- trigonal Sn5C7Si4 (No. 156): PBEsol cell volume 233.4 Å³, number of formula units Z 1